Ce4OS6 in #186 was studied in r2SCAN meta-GGA, where its average volume of cerium atoms by Bader partitioning equals 18.3 Å³, its average volume of oxygen atoms by Bader partitioning equals 12.3 Å³ and its average volume of sulfur atoms by Bader partitioning equals 26.2 Å³. Mn2NiAl in #216 was studied in r2SCAN meta-GGA, where its average volume of manganese atoms by Bader partitioning equals 13.1 Å³, its average volume of nickel atoms by Bader partitioning equals 16.3 Å³ and its average volume of aluminum atoms by Bader partitioning equals 8.9 Å³. CsYPuBr6 in #163 was studied in r²SCAN+U, where its average volume of cesium atoms by Bader partitioning equals 41.1 Å³, its average volume of yttrium atoms by Bader partitioning equals 15.0 Å³, its average volume of plutonium atoms by Bader partitioning equals 25.4 Å³ and its average volume of bromine atoms by Bader partitioning equals 43.5 Å³. Within r2SCAN meta-GGA, La2CuSi3 in Imm2 is found to have an average volume of lanthanum atoms by Bader partitioning of 22.1 Å³, an average volume of copper atoms by Bader partitioning of 18.2 Å³ and an average volume of silicon atoms by Bader partitioning of 21.8 Å³. CdAlRhS4 in #91 was studied in r2SCAN meta-GGA, where its average volume of cadmium atoms by Bader partitioning equals 20.0 Å³, its average volume of aluminum atoms by Bader partitioning equals 4.8 Å³, its average volume of rhodium atoms by Bader partitioning equals 14.4 Å³ and its average volume of sulfur atoms by Bader partitioning equals 23.7 Å³. NaCa2SbO in #123 was studied in r2SCAN meta-GGA, where its average volume of sodium atoms by Bader partitioning equals 8.8 Å³, its average volume of calcium atoms by Bader partitioning equals 14.0 Å³, its average volume of antimony atoms by Bader partitioning equals 51.6 Å³ and its average volume of oxygen atoms by Bader partitioning equals 17.4 Å³. NbAuGaAl in #47 was studied in r2SCAN meta-GGA, where its average volume of niobium atoms by Bader partitioning equals 16.2 Å³, its average volume of gold atoms by Bader partitioning equals 23.1 Å³, its average volume of gallium atoms by Bader partitioning equals 15.2 Å³ and its average volume of aluminum atoms by Bader partitioning equals 10.0 Å³. CaBi2FeO6 in #146 was studied in r²SCAN+U, where its average volume of calcium atoms by Bader partitioning equals 11.6 Å³, its average volume of bismuth atoms by Bader partitioning equals 17.7 Å³, its average volume of iron atoms by Bader partitioning equals 8.1 Å³ and its average volume of oxygen atoms by Bader partitioning equals 14.1 Å³.